Simulation summary

* olivine Fe₂GeS₄: DFT (r2SCAN) critical temperature for antiferromagnetic order 175 K, mean-field critical temperature 285 K, Weiss temperature -420 K, spin-wave bandwidth 57 meV
* Sc₃AgIn₂ [P4/mmm, no. 123]: DFT (r2SCAN) critical temperature for antiferromagnetic order 136 K, mean-field critical temperature 244 K, Weiss temperature 241 K, spin-wave bandwidth 735 meV
* CaFeRhC2 [I-4m2]: DFT (r2SCAN) critical temperature for antiferromagnetic order 87 K, mean-field critical temperature 191 K, Weiss temperature -198 K
* V2Zn2Ga [Cmcm]: DFT (r2SCAN) (remark: The state that began with all its spins parallel has lost its moments, and lies 20 meV per spin above this order in r2SCAN, which is far less than parallel spins do in the model. So its spins don't follow the model, and none of these values can be relied on) critical temperature for antiferromagnetic order 525 K, mean-field critical temperature 990 K, Weiss temperature -1630 K, spin-wave bandwidth 479 meV, maximum magnon velocity 110 km s⁻¹